C20H24N6NiO4 [P-1] by r2SCAN+rVV10 -> energy above hull (E_hull) 278 meV/atom, cohesive energy per atom 4.75 eV atom⁻¹, theoretical density 1.60 g/cm^3
amorphous O0.4545Si0.3636N0.1818, H-on-O substitution (H_{O}) by HSE06 (remark: this method missed its lab check in oxides; a learned potential made the glass; HSE06 spreads holes too much in silica; only 2 of 6 sites gave a value) -> site-to-site standard deviation of the vertical transition level (-1 → 0) relative to the valence band maximum 0.73 eV
LaAcMgO4 [Cmcm] by r2SCAN -> energy above hull (E_hull) 32 meV/atom, cohesive energy per atom 6.35 eV atom⁻¹, theoretical density 7.62 g/cm^3, spin-orbit-corrected formation energy per atom -3.416 eV atom⁻¹
Pd8AgGa2 [C2/m] by r2SCAN -> resistivity × MFP, worst axis 16.3 ×10⁻¹⁶ Ω m²
BaAgCuF6 [P312] by r2SCAN -> average electron effective mass 4.90 mₑ
Bi6O8S [R-3] by r2SCANh -> E_f -1.14 eV atom⁻¹
Li4NdHo3Se8 [R-3m] by r2SCAN -> energy above hull (E_hull) 5 meV/atom, theoretical density 5.76 g/cm^3
Li2CdSiS4 [Pmn21], In-on-Cd substitution (In_{Cd}), defect formation energy minimized over growth conditions by r2SCAN with HSE06 band edges -> E_form (EF at midgap) -0.10 eV